Calculated properties

Q: What does r²SCAN+U give for a random alloy of V0.5Cr1.5O3 in R-3c?
A: The mean first-shell distance R for V–O pairs is 2.02 Å and the mean first-shell distance R for Cr–O pairs is 2.00 Å.